First-principles data

Sr3VN3 (space group Cmcm)
functional: r²SCAN
constant-volume heat capacity (Cv, 50 K): 35.7 J/(mol K)
constant-volume heat capacity (Cv, 100 K): 84.0 J/(mol K)
constant-volume heat capacity (Cv, 200 K): 128.1 J/(mol K)
constant-volume heat capacity (Cv, 298 K): 147.0 J/(mol K)
constant-volume heat capacity (Cv, 600 K): 165.9 J/(mol K)
constant-volume heat capacity (Cv, 1000 K): 171.5 J/(mol K)

β-YF3-type gadolinium fluoride (GdF3)
functional: r²SCAN
constant-volume heat capacity (Cv, 50 K): 14.4 J/(mol K)
constant-volume heat capacity (Cv, 100 K): 42.4 J/(mol K)
constant-volume heat capacity (Cv, 200 K): 74.8 J/(mol K)
constant-volume heat capacity (Cv, 298 K): 86.8 J/(mol K)
constant-volume heat capacity (Cv, 600 K): 96.4 J/(mol K)
constant-volume heat capacity (Cv, 1000 K): 98.4 J/(mol K)
experiment: heat capacity = 88.4 J/(mol K) (298.15 K)

Ga2Se2S (space group Cc)
functional: r²SCAN
constant-volume heat capacity (Cv, 50 K): 38.5 J/(mol K)
constant-volume heat capacity (Cv, 100 K): 74.5 J/(mol K)
constant-volume heat capacity (Cv, 200 K): 105.5 J/(mol K)
constant-volume heat capacity (Cv, 298 K): 115.5 J/(mol K)
constant-volume heat capacity (Cv, 600 K): 122.0 J/(mol K)
constant-volume heat capacity (Cv, 1000 K): 124.0 J/(mol K)

GeAs (space group R3m)
functional: r2SCAN+rVV10
constant-volume heat capacity (Cv, 50 K): 15.0 J/(mol K)
constant-volume heat capacity (Cv, 100 K): 29.6 J/(mol K)
constant-volume heat capacity (Cv, 200 K): 42.6 J/(mol K)
constant-volume heat capacity (Cv, 298 K): 46.2 J/(mol K)
constant-volume heat capacity (Cv, 600 K): 49.0 J/(mol K)
constant-volume heat capacity (Cv, 1000 K): 49.6 J/(mol K)